formula & symmetry & case & functional & remark & result \\
\hline
Na₂Cu₂TeO₆ & C2/m & - & r2SCAN+U & - & largest spin moment within a sphere 0.68 μB \\
La₃CoGaS₇ & P6₃ & (101̄0) face, outermost layer half a plane of Co, subsurface S, S, LaS, LaS, GaS, La, S, S, S, S, La, GaS, LaS, LaS, S, S and 2 Co, from the bulk band edges & HSE06 & - & surface ionization energy 6.05 eV \\
Y₄₀O₆₀ glass (at.%) & - & interstitial nitrogen atom (Nᵢ), site average & HSE06 & this method missed its lab check; a learned potential made the glass & vertical level above valence band (charge -1 to 0) 0.91 eV; vertical level below conduction band (charge -1 to 0) 4.25 eV; vertical level above valence band (charge -2 to -1) 0.84 eV; vertical level below conduction band (charge -2 to -1) 4.31 eV; vertical level above valence band (charge -2 to -3) 4.32 eV; vertical level below conduction band (charge -2 to -3) 0.84 eV \\
Ca5MnO6 & C2/m & (101) surface, ending in Ca5MnO6 over Ca5MnO6, from the bulk band edges & r2SCAN+U & - & surface electron affinity 0.17 eV \\
monoclinic hafnium dioxide & P2₁/c & lutetium–nitrogen defect pair (LuHf–NO) & r2SCAN & the host may rearrange around Lu_Hf–N_O(+1) & metastable transition level above valence band (+1/0) 1.48 eV \\
(Al₂O₃)₀.₉₅(La₂O₃)₀.₀₅ glass & - & - & r2SCAN+rVV10 & a learned potential made the glass; this method failed its lab check; its conductivities tend to be low & Allen-Feldman thermal conductivity (600 K) 1.74 W/(m K) \\
BiHP₄O₁₂ & P1̄ & - & HSE06 & - & electronic permittivity 2.76; refractive index 1.66; birefringence 0.042; reflectance below the gap 0.062; electronic polarisability 20.3 Å³ per formula unit \\
MgSc₃Ru₂ & P4/mmm & (110) face, t_film = 6.8 Å & LDA & - & work function 4.11 eV \\
V₃Ga₄ & P4/nmm & - & r2SCAN & - & bulk modulus 115 GPa \\
C₄H₆N₂O & Fdd2 & - & r2SCAN+rVV10 & - & mean Bader charge (C) 0.43 e; mean Bader charge (H) 0.23 e; mean Bader charge (O) -1.29 e; mean Bader charge (N) -0.90 e \\
La₂MgCu₃Zn₄ & P4̄m2 & - & r2SCAN & - & interband ε2 (0.5 eV) 112; interband ε2 (0.75 eV) 54; interband ε2 (1 eV) 31; interband ε2 (1.25 eV) 20; interband ε2 (1.5 eV) 14; interband ε2 (2 eV) 12 \\
SrRuF₆ & P1̄ & - & r2SCAN & - & rms displacement along one axis at 0 K (Sr) 0.046 Å; rms displacement along one axis at 0 K (Ru) 0.035 Å; rms displacement along one axis at 0 K (F) 0.066 Å \\
Mg₂ScPaS₆ & R3 & - & r2SCAN & - & energy of formation -1.79 eV/atom \\
Tl₂VF₆ & Immm & - & r2SCAN+U & - & computed band gap 1.30 eV \\
CoPt₂Te₆ & C2/m & - & r2SCAN+rVV10 & - & states at the Fermi level per eV per atom of its element (Co 3d) 0.29; states at the Fermi level per eV per atom of its element (Pt 5d) 0.078; states at the Fermi level per eV per atom of its element (Te 5s) 0.004; states at the Fermi level per eV per atom of its element (Te 5p) 0.39 \\
CaAu₁₀Al₂ & Fmmm & - & r2SCAN & - & interband ε2 (3 eV) 6.5; interband ε2 (5 eV) 5.1 \\
Mg₄Sc₅Rh & P4/mmm & (101) face, t_film = 9.6 Å & PBEsol & - & surface energy 1.32 J/m2 \\
P3̄m1 CaMg₂As₂(0001)/P4̄m2 Ga₂AsP(100) [zincblende (110)] & - & - & r2SCAN+rVV10 with HSE06 band edges & - & valence offset (film less substrate) -0.26 eV; conduction offset (film less substrate) -0.18 eV \\
YRhO₃ & Pnma & - & r2SCAN+rVV10 & - & density 7.04 g/cm³; energy above competing phases -52 meV/atom; cohesive energy 6.22 eV/atom \\
rock-salt PbSe & Fm-3m & -2.4% uniaxial strain along [111] & rSCAN & - & energy relative to the unstrained cell 2.594 meV/atom; uniaxial stress, positive in tension -1.142 GPa \\
2D heterostructure zirconium trisulfide/germanium diiodide & - & - & r2SCAN+rVV10 & - & binding energy 12.95 meV/Å²; spacing 3.536 Å; interface dipole 0.017 eV \\
La₂FePtO₆ & P1̄ & - & HSE06 & - & sizes of the largest moments within atomic spheres (Fe) 3.36 μB \\
Ga5P4Sb & R3m & on the lattice of Al5P4Sb & HSE06 & - & computed smallest direct gap 0.594 eV \\
SiO₀.₆₈₇N₀.₈₇₅ glass & - & - & r2SCAN+rVV10 & a learned potential made the glass; this method failed its lab check; its conductivities tend to be low & Allen-Feldman thermal conductivity (100 K) 0.473 W/(m K); Allen-Feldman thermal conductivity (150 K) 0.748 W/(m K); Allen-Feldman thermal conductivity (200 K) 0.957 W/(m K); Allen-Feldman thermal conductivity (250 K) 1.11 W/(m K); Allen-Feldman thermal conductivity (400 K) 1.40 W/(m K); Allen-Feldman thermal conductivity (500 K) 1.50 W/(m K) \\